DFT results

Task: estimate the r²SCAN result for K2NaCrH6 (Fm-3m).
Answer: total magnetic moment 0.00 μB per formula unit

Q: What does r²SCAN give for TlInCl2 (P213)?
A: The total spin moment per formula unit is 0.00 μB.

Q: What does r2SCAN+rVV10 give for RuPd3P5 (P21/c)?
A: The magnetic moment per formula unit is 0.00 μB.

Q: What does r²SCAN give for MnCoNi2Be2 (P4mm)?
A: The magnetic moment per formula unit is 0.80 μB.